DFT results

Mo₃Rh₂Pt₂ in P1̄ by r2SCAN → absorption cross section per particle volume (C_abs/V) for a small sphere immersed in water, 400 to 700 nm 7.5 μm²/μm³, absorption cross section per particle volume (C_abs/V) for a small sphere immersed in water, 700 to 1350 nm 2.6 μm²/μm³
Y₆TeO₁₂ in R3̄ by r2SCAN (remark: without LO-TO splitting) → top zone-centre optical mode 702 1/cm
CaI₂ in P3̄m1 by r2SCAN+rVV10 → bulk elastic modulus 14 GPa
ScV₂Ga₄ in I4/mmm by r2SCAN → number of 4p electrons per gallium atom in filled states 2.4, mean energy of the filled gallium 4p states measured from the Fermi level -3.54 eV